DFT results

CaLa11In8Ga12O48 (F222) was studied in r2SCANh (remark: the magnetic order is undecided), where its net spin moment equals 0.01 Bohr magnetons per atom.

Within r2SCAN with HSE06 band edges, a vacancy on the hafnium sublattice in Hf$_{3}$N$_{4}$ (C2/m, no. 12) (on the 2a site, fractional coordinates 0, 0, 0) is found to have a (2+/+) thermodynamic transition level above the valence band edge of 0.17 eV and a (2+/+) thermodynamic transition level below the conduction band edge of 1.72 eV.